First-principles data

## CeMgPd5P2 (P4/mmm)
r²SCAN results
plasma frequency: 3.14 eV
rms Fermi velocity: 5.26 ×10⁵ m/s
resistivity times mean free path: 27.5 ×10⁻¹⁶ Ω m²
lowest plasma frequency: 2.57 eV
highest plasma frequency: 3.39 eV
resistivity times mean free path along best axis: 24.1 ×10⁻¹⁶ Ω m²

## NaTbP4O12 (P2_1/c, monoclinic)
r²SCAN results
distance to the next valence band: 0.00 eV

## C14H20O6 (P-1, triclinic)
r²SCAN+rVV10 results
formation energy: -0.40 eV/atom

## MnCr2Se6 (C2/m), (40-1) surface, ending in Se over Se, Mn, Se and Cr and, on the other side, ending in Se over Se, Cr, Se and Cr
r²SCAN+rVV10 results
mean surface energy: 0.47 J/m²
mean tensile surface stress averaged over directions: 0.6 N/m

## YNiCuSi2 (I-4m2, tetragonal)
r²SCAN results
formation energy: -0.75 eV/atom

## InHfTaO6 (P-31c, trigonal)
r²SCAN results
electron density of states mass: 1.3 m_e
effective density of conduction states at 300 K: 3.8e+19 per cm³
distance to the next conduction band: 0.68 eV
hole mass: 2.3 m_e
hole density of states mass: 6.9 m_e
effective density of valence states at 300 K: 4.6e+20 per cm³

## PbLaN (P4/nmm, tetragonal)
SG4 results
volume: 24.8 Å³/atom

## NaLa6FeI12 (R-3, rhombohedral)
r²SCAN+rVV10 results
nearest neighbours (La–Fe): 2.85 Å
nearest neighbours (Na–I): 3.18 Å
nearest neighbours (La–I): 3.22 Å

## GdIr2Ga2 (I4/mmm, tetragonal), uniaxially strained by +1% along [001]
PBEsol+SOC results
calculated band gap: 0.00 eV

## Rb2Li2CoO4 (P-1, triclinic)
r²SCAN+U results
energy above hull: 0.0 meV/atom
density: 3.82 g/cm³

## ordered Hg0.5Cd0.5S (Pna2_1, orthorhombic), point defect V_Hg
HSE06 results
transition level above valence band (+4/+2): 0.11 eV
transition level below conduction band (+4/+2): 1.21 eV
transition level above valence band (+2/0): 0.75 eV
transition level below conduction band (+2/0): 0.57 eV
transition level above valence band (0/-2): 0.80 eV
transition level below conduction band (0/-2): 0.52 eV

## Mn5Ge3B (P6_3/mcm, hexagonal)
r²SCAN results
mean Bader charge (Mn): 0.54 e
mean Bader charge (Ge): -0.64 e
mean Bader charge (B): -0.81 e

## RaAm(CO3)2F (R-3m)
r²SCAN results
electron density of states mass: 15 m_e
effective density of conduction states at 300 K: 1.5e+21 per cm³
distance to the next conduction band of its spin: 0.00 eV
distance to the conduction bottom of the other spin: 2.57 eV
hole mass: 13 m_e
hole density of states mass: 8.4 m_e

## famatinite-type Cu3AsSe4
r²SCAN results
compliances at 0 K (S11 + S12): 13.8 1/TPa
compliances at 0 K (S13): -8.91 1/TPa
compliances at 0 K (S33): 23.1 1/TPa

## CoNiPtSi6 (Imm2, orthorhombic), (015) surface, NSP calculation
r²SCAN results
surface energy: 1.28 J/m2

## Ba2Au3Zn4Bi (P-4m2, tetragonal)
r²SCAN results
mean Bader charge (Ba): 1.32 e
mean Bader charge (Au): -1.02 e
mean Bader charge (Zn): 0.20 e
mean Bader charge (Bi): -0.39 e